crystal	symmetry	functional	result
SrNiAl<sub>9</sub>	P6<sub>3</sub>/mmc	r²SCAN	unscreened plasma energy of free electrons 4.58 eV; least unscreened plasma energy over polarisations 4.40 eV; lowest plasmon 14.87 eV; plasmonic quality −ε1/ε2 at 633 nm 0.29; sunlight absorbed by an opaque piece 30 %; daylight through a 10 nm film 11 %
Co<sub>5</sub>Zn<sub>3</sub>	Cmmm	r²SCAN	unscreened plasma energy of free electrons 5.44 eV; least unscreened plasma energy over polarisations 4.95 eV; lowest plasmon 14.63 eV; plasmonic quality −ε1/ε2 at 633 nm 0.50; sunlight absorbed by an opaque piece 32 %; daylight through a 10 nm film 25 %
ScMgIr<sub>2</sub>	P4/mmm	r²SCAN	unscreened plasma energy of free electrons 6.91 eV; least unscreened plasma energy over polarisations 6.71 eV; lowest plasmon 14.46 eV; plasmonic quality −ε1/ε2 at 633 nm 0.41; sunlight absorbed by an opaque piece 37 %; daylight through a 10 nm film 30 %
VRuRh<sub>6</sub>	P4/mmm	r²SCAN	unscreened plasma energy of free electrons 5.82 eV; least unscreened plasma energy over polarisations 5.59 eV; lowest plasmon 9.40 eV; plasmonic quality −ε1/ε2 at 633 nm 0.52; sunlight absorbed by an opaque piece 22 %; daylight through a 10 nm film 7 %
SrRu<sub>2</sub>Ga<sub>2</sub>C	P4/mmm	r²SCAN	unscreened plasma energy of free electrons 3.30 eV; least unscreened plasma energy over polarisations 3.14 eV; lowest plasmon 15.14 eV; plasmonic quality −ε1/ε2 at 633 nm 0.03; sunlight absorbed by an opaque piece 48 %; daylight through a 10 nm film 30 %
Ca<sub>2</sub>MgAu<sub>4</sub>Si<sub>3</sub>	P-4m2	r²SCAN	unscreened plasma energy of free electrons 5.28 eV; least unscreened plasma energy over polarisations 5.06 eV; lowest plasmon 13.82 eV; plasmonic quality −ε1/ε2 at 633 nm 0.32; sunlight absorbed by an opaque piece 39 %; daylight through a 10 nm film 41 %
Ta<sub>3</sub>Nb<sub>4</sub>Pd	Pmmm	r²SCAN	unscreened plasma energy of free electrons 5.20 eV; least unscreened plasma energy over polarisations 4.61 eV; lowest plasmon 21.18 eV; plasmonic quality −ε1/ε2 at 633 nm 0.37; sunlight absorbed by an opaque piece 31 %; daylight through a 10 nm film 20 %
ScPd<sub>14</sub>Te	P4/mmm	r²SCAN	unscreened plasma energy of free electrons 3.06 eV; least unscreened plasma energy over polarisations 2.80 eV; plasmonic quality −ε1/ε2 at 633 nm 0.43; sunlight absorbed by an opaque piece 34 %; daylight through a 10 nm film 24 %; width of hyperbolic range 0.00 eV
Ag<sub>2</sub>BiAsTe<sub>4</sub>	P2/m	r2SCAN+rVV10	unscreened plasma energy of free electrons 2.09 eV; least unscreened plasma energy over polarisations 2.00 eV; lowest plasmon 15.74 eV; plasmonic quality −ε1/ε2 at 633 nm 0.12; sunlight absorbed by an opaque piece 31 %; daylight through a 10 nm film 6 %
Sr<sub>2</sub>Au<sub>3</sub>Sn	Imm2	r²SCAN	unscreened plasma energy of free electrons 4.03 eV; least unscreened plasma energy over polarisations 3.61 eV; lowest plasmon 9.95 eV; plasmonic quality −ε1/ε2 at 633 nm 0.45; sunlight absorbed by an opaque piece 40 %; daylight through a 10 nm film 42 %
CaRh<sub>3</sub>Si<sub>2</sub>	P6/mmm	r²SCAN	unscreened plasma energy of free electrons 5.80 eV; least unscreened plasma energy over polarisations 3.26 eV; lowest plasmon 18.72 eV; plasmonic quality −ε1/ε2 at 633 nm 0.28; sunlight absorbed by an opaque piece 38 %; daylight through a 10 nm film 29 %
CaYIr<sub>2</sub>Ge<sub>4</sub>	Immm	r²SCAN	unscreened plasma energy of free electrons 3.35 eV; least unscreened plasma energy over polarisations 2.37 eV; lowest plasmon 17.65 eV; sunlight absorbed by an opaque piece 49 %; daylight through a 10 nm film 32 %; width of hyperbolic range 0.00 eV